First-principles data

r²SCAN+rVV10 with HSE06 band edges predicts that the Mg_{Hg} defect in Mg2HgSe3 (space group No. 9) (at the chemical potential limit most favorable to the defect) has a formation energy with Fermi level at valence band top (charge 0) of -0.05 eV.
r²SCAN+rVV10 with HSE06 band edges predicts that S on Sb's site in La3SbS6 (space group Cmc21) (in the growth that favours it most) (remark: further charges may be stable) has a formation energy with Fermi level at valence band top (charge +1) of 2.06 eV, a formation energy with Fermi level at valence band top (charge 0) of 1.79 eV and a formation energy with Fermi level at valence band top (charge -1) of 2.50 eV.
r²SCAN with HSE06 band edges gives the S_{Se} defect in ScSe2 (space group No. 12) (4i site at (0.19, 0, 0.72), under the growth conditions most favorable for the defect) a formation energy with Fermi level at valence band top (charge 0) of 0.08 eV and a formation energy with Fermi level at valence band top (charge -2) of 2.06 eV.
r²SCAN+rVV10 with HSE06 band edges predicts that N on As's site in zinc-blende InAs (space group F-43m) (in the growth that favours it most) has a formation energy with Fermi level at valence band top (charge 0) of 1.73 eV and a formation energy with Fermi level at valence band top (charge -1) of 3.00 eV.
r²SCAN with HSE06 band edges gives the V_{O} defect in Na2Ba2UO2S4 (space group No. 2) (at the chemical potential limit most favorable to the defect) (remark: further charges may be stable) a formation energy with Fermi level at valence band top (charge +2) of -0.34 eV, a formation energy with Fermi level at valence band top (charge +1) of 0.12 eV and a formation energy with Fermi level at valence band top (charge 0) of 1.60 eV.
r²SCAN with HSE06 band edges gives the V_{Li} defect in ferroelectric LiNbO3 (at the chemical potential limit most favorable to the defect) a formation energy with Fermi level at valence band top (charge +2) of 0.00 eV and a formation energy with Fermi level at valence band top (charge -1) of 3.23 eV.
r²SCAN with HSE06 band edges predicts that the Sc_{Y} defect in YSc3Se6 (space group No. 11) (at the chemical potential limit most favorable to the defect) has a formation energy with Fermi level at valence band top (charge 0) of 0.56 eV.
r²SCAN with HSE06 band edges gives the Cd_{i} defect in CdSnF6 (space group No. 148) (at the chemical potential limit most favorable to the defect) (remark: further charges may be stable) a formation energy with Fermi level at valence band top (charge +2) of -7.86 eV.
r²SCAN with HSE06 band edges gives the N_{O} defect in Mg6SnO8 (space group No. 225) (at (0.24, 0, 0), Wyckoff 24e, for the growth condition that minimizes the defect's E_f) (remark: The perfect crystal gains by a distortion that a defect or a carrier set off in another calculation, so it is probably unstable at 0 K, and these numbers are for the undistorted form) a formation energy with Fermi level at valence band top (charge +1) of 2.54 eV, a formation energy with Fermi level at valence band top (charge 0) of 3.77 eV and a formation energy with Fermi level at valence band top (charge -1) of 6.24 eV.
r²SCAN with HSE06 band edges predicts that the Dy_{Mg} defect in MgGa4O7 (space group No. 15) (at the chemical potential limit most favorable to the defect) has a formation energy with Fermi level at valence band top (charge +1) of -3.02 eV, a formation energy with Fermi level at valence band top (charge 0) of 1.45 eV and a formation energy with Fermi level at valence band top (charge -1) of 6.13 eV.
r²SCAN+rVV10 with HSE06 band edges gives the N_{Se} defect in CdZnSe2 (space group No. 156) (1b position, (x, y, z) = (1/3, 2/3, 0.85), growth chemical potentials giving the defect its lowest E_form) (remark: further charges may be stable) a formation energy with Fermi level at valence band top (charge 0) of 2.93 eV and a formation energy with Fermi level at valence band top (charge -1) of 3.13 eV.
r²SCAN with HSE06 band edges predicts that the H_{i} defect in M-YTaO4 (at the chemical potential limit most favorable to the defect) has a formation energy with Fermi level at valence band top (charge +1) of -1.98 eV and a formation energy with Fermi level at valence band top (charge -1) of 6.13 eV.
r²SCAN+rVV10 with HSE06 band edges gives the Ho_{Bi} defect in Ba2BiInSe5 (space group No. 36) (at the chemical potential limit most favorable to the defect) a formation energy with Fermi level at valence band top (charge +2) of 0.33 eV and a formation energy with Fermi level at valence band top (charge 0) of -0.05 eV.
r²SCAN with HSE06 band edges gives O vacancy in alpha-Zn2V2O7 (space group C2/c) (site 8f at 0.22 0.42 0.11, in the growth that favours it most) (remark: further charges may be stable) a formation energy with Fermi level at valence band top (charge +2) of -3.93 eV and a formation energy with Fermi level at valence band top (charge +1) of -1.53 eV.
r²SCAN with HSE06 band edges gives the Li_{Be} defect in BeZnGe2As4 (space group No. 121) (at the chemical potential limit most favorable to the defect) a formation energy with Fermi level at valence band top (charge 0) of 1.19 eV and a formation energy with Fermi level at valence band top (charge -1) of 1.22 eV.
r²SCAN+rVV10 with HSE06 band edges predicts that the As_{i} defect in CuPt-ordered In2AsP (at the chemical potential limit most favorable to the defect) (remark: further charges may be stable) has a formation energy with Fermi level at valence band top (charge +3) of 2.34 eV, a formation energy with Fermi level at valence band top (charge +2) of 2.53 eV, a formation energy with Fermi level at valence band top (charge +1) of 2.51 eV and a formation energy with Fermi level at valence band top (charge -1) of 4.01 eV.
r²SCAN with HSE06 band edges predicts that the Mg_{Dy} defect in Dy2OS2 (space group No. 62) (4c site at fractional coordinates (0.16, 0.25, 0.76), growth optimized for forming this defect) (remark: further charges may be stable) has a formation energy with Fermi level at valence band top (charge 0) of 1.37 eV and a formation energy with Fermi level at valence band top (charge -1) of 1.85 eV.
r²SCAN with HSE06 band edges predicts that C on N's site in In3GaN4 (space group Cm) (site 2a at 0.43 0 0.1, in equilibrium with the phases into which the crystal would decompose) (remark: further charges may be stable) has a formation energy with Fermi level at valence band top (charge +1) of 1.98 eV, a formation energy with Fermi level at valence band top (charge 0) of 2.98 eV and a formation energy with Fermi level at valence band top (charge -1) of 4.24 eV.
r²SCAN with HSE06 band edges predicts that the V_{O} defect in BaGeOF4 (space group No. 57) (at the chemical potential limit most favorable to the defect) (remark: further charges may be stable) has a formation energy with Fermi level at valence band top (charge +2) of -3.80 eV, a formation energy with Fermi level at valence band top (charge +1) of -0.63 eV, a formation energy with Fermi level at valence band top (charge 0) of 1.69 eV, a formation energy with Fermi level at valence band top (charge -1) of 6.50 eV and a formation energy with Fermi level at valence band top (charge -2) of 10.98 eV.
r²SCAN with HSE06 band edges predicts that the La_{Sr} defect in Sr2BN2F (space group No. 62) (4c site at fractional coordinates (0.03, 0.25, 0.16), growth optimized for forming this defect) has a formation energy with Fermi level at valence band top (charge +1) of -2.22 eV.
r²SCAN+rVV10 with HSE06 band edges predicts that the N_{O} defect in Li2C6H4O8S2·2H2O (space group No. 2) (Wyckoff 2i, x = 0.11, y = 0.86, z = 0.65, at equilibrium with the decomposition phases) (remark: further charges may be stable) has a formation energy with Fermi level at valence band top (charge 0) of 1.64 eV and a formation energy with Fermi level at valence band top (charge -1) of 3.95 eV.
r²SCAN+rVV10 with HSE06 band edges predicts that F on S's site in BiCuS2 (space group Pnma) (site 4c at 0.38 0.25 0.68, in the growth that favours it most) (remark: further charges may be stable) has a formation energy with Fermi level at valence band top (charge +1) of 0.45 eV and a formation energy with Fermi level at valence band top (charge 0) of 1.73 eV.
r²SCAN+rVV10 with HSE06 band edges gives the S_{F} defect in AsSF (space group No. 11) (at the chemical potential limit most favorable to the defect) a formation energy with Fermi level at valence band top (charge +1) of 0.38 eV, a formation energy with Fermi level at valence band top (charge 0) of 0.88 eV and a formation energy with Fermi level at valence band top (charge -1) of 2.25 eV.
r²SCAN+rVV10 with HSE06 band edges predicts that B on Si's site in orthorhombic SiS2 (space group Ibam) (in the growth that favours it most) (remark: further charges may be stable) has a formation energy with Fermi level at valence band top (charge 0) of 1.36 eV and a formation energy with Fermi level at valence band top (charge -1) of 2.63 eV.
r²SCAN with HSE06 band edges predicts that the Mg_{Dy} defect in Dy3CuGeSe7 (space group No. 173) (at the chemical potential limit most favorable to the defect) (remark: further charges may be stable) has a formation energy with Fermi level at valence band top (charge 0) of 1.33 eV and a formation energy with Fermi level at valence band top (charge -1) of 1.76 eV.
r²SCAN with HSE06 band edges gives the C_{O} defect in PbUO2(SeO3)2 (space group No. 26) (4c site at fractional coordinates (0.35, 0.35, 0.61), growth optimized for forming this defect) (remark: further charges may be stable) a formation energy with Fermi level at valence band top (charge +2) of 2.08 eV, a formation energy with Fermi level at valence band top (charge +1) of 3.30 eV, a formation energy with Fermi level at valence band top (charge 0) of 4.71 eV and a formation energy with Fermi level at valence band top (charge -2) of 12.43 eV.
r²SCAN with HSE06 band edges predicts that the V_{Si} defect in y-Y2Si2O7 (at (0.15, 0.25, 0.57), Wyckoff 2e, for the growth condition that minimizes the defect's E_f) has a formation energy with Fermi level at valence band top (charge +1) of 3.12 eV, a formation energy with Fermi level at valence band top (charge 0) of 5.46 eV, a formation energy with Fermi level at valence band top (charge -1) of 8.52 eV and a formation energy with Fermi level at valence band top (charge -2) of 11.53 eV.
r²SCAN with HSE06 band edges predicts that K on Ba's site in Ba2GeO4 (space group P21/c) (site 4e at 0.32 0.66 0.58, in the growth that favours it most) has a formation energy with Fermi level at valence band top (charge +1) of 1.00 eV, a formation energy with Fermi level at valence band top (charge 0) of 1.02 eV and a formation energy with Fermi level at valence band top (charge -1) of 2.31 eV.
r²SCAN with HSE06 band edges gives the V_{S} defect in pyrite-type RuS2 (at the chemical potential limit most favorable to the defect) a formation energy with Fermi level at valence band top (charge 0) of 2.57 eV.
r²SCAN with HSE06 band edges predicts that F on O's site in Li4GeO4 (space group Cmcm) (site 8f at 0 0.2 0.51, in the growth that favours it most) has a formation energy with Fermi level at valence band top (charge +1) of -1.94 eV, a formation energy with Fermi level at valence band top (charge 0) of 2.36 eV and a formation energy with Fermi level at valence band top (charge -1) of 6.84 eV.
r²SCAN+rVV10 with HSE06 band edges gives the S_{Sn} defect in HfSnS3 (space group No. 62) (at the chemical potential limit most favorable to the defect) (remark: further charges may be stable) a formation energy with Fermi level at valence band top (charge +2) of 1.75 eV, a formation energy with Fermi level at valence band top (charge +1) of 1.98 eV and a formation energy with Fermi level at valence band top (charge 0) of 2.18 eV.
r²SCAN+rVV10 with HSE06 band edges predicts that the Sn_{Bi} defect in Bi3GaS6 (space group No. 36) (8b (0.19 0.4 0.07), allowed μ_i giving the lowest defect E_form) has a formation energy with Fermi level at valence band top (charge +1) of -0.46 eV, a formation energy with Fermi level at valence band top (charge 0) of 0.77 eV and a formation energy with Fermi level at valence band top (charge -1) of 1.77 eV.